DFT results

| formula | space group | system | functional | remark | result |
|---|---|---|---|---|---|
| Hf4TiRhSb2 | I4/mcm | no spin | r²SCAN | - | E_f -0.64 eV/atom |
| cubic NaF (100) deposited on tetragonal AgYTe2 (100), coincidence cell 2 | - | - | r²SCAN+rVV10 | - | work of separation per unit area 0.127 J/m2; d_min (film–substrate) 3.31 angstrom; potential step due to the interface dipole -0.207 eV |
| Au3P11 | Cm | - | r²SCAN + SOC | The undoped crystal's own electrons and holes change the coefficient by 10 μV/K or more up to 10¹⁸ per cm³ at 900 K, and the second set's often at heavier doping and lower temperature too. Those values hang on the gap, and on giving electrons and holes the same relaxation time. r2SCAN usually makes a gap too narrow. HSE06 gives these bands a gap of 1.06 eV | undoped Seebeck coefficient at 600 K in the density-of-states scattering model 542 uV/K; undoped Seebeck coefficient at 900 K in the density-of-states scattering model 371 uV/K |
| Li3Mn2Cl7 | Cmc21 | - | HSE | - | theoretical band gap Eg 5.50 eV |
| perovskite SrHfS3 | Pnma | F on S's site, site 4c at 0.48 0.25 0.59 | HSE | - | (1+/0) donor level above the valence band 2.32 eV; (1+/0) donor level below the conduction band 0.00 eV |
| Sc4AuZn3 | P4/mmm | - | r²SCAN | - | bare Drude plasma energy 4.09 eV; smallest principal value of unscreened ħω_p 3.53 eV; ħω of the lowest plasmon 12.97 eV; quasi-static Q_LSPR (−ε1/ε2) at 633 nm 0.04; solar absorptance αs (opaque) 47 %; T_vis of a 10 nm film 34 % |
| In3GaAs2P2 | Pmm2 | - | r²SCAN | - | mean atomic volume 25.6 A^3/atom |
| CsGeBiBr6 | P312 | Se substituting for Br, 1 in 18 | GGA-PBEsol | - | lattice parameter a 7.222 angstrom; lattice parameter c 7.997 angstrom; mean dopant-site bond length (CN = 2) 2.562 angstrom; ΔV/V (per-atom volumes) -1.336 % |